Calculated properties

According to PET-MAD-S 1.6 (machine-learned potential), HfWO4 in No. 123 has a unit cell volume (6 atoms) of 61.83 Å³ and a volume per atom of 10.30 Å³. According to DFT-r2SCAN, ScIn2TaO6 in No. 149 has a unit cell volume of 168.4 Å³ and a number of formula units Z of 1. At the DFT-PBE level, Ni3FeGaGe3 in No. 26 shows a unit cell volume (Z = 2) of 219.0 Å³. At the DFT-r2SCAN level, Sr2YFe3O8 in No. 123 shows a unit cell volume of 172.8 Å³ and a number of atoms in the cell of 14.